Computed values

Cu₂AlBS₄ in I4̄
functional: optB88-vdW
cell volume V (Z = 2): 265.8 Å³

HfZr₃N₄ in Pmmm
functional: GGA-PBEsol
unit-cell volume: 93.52 Å³
number of formula units Z: 1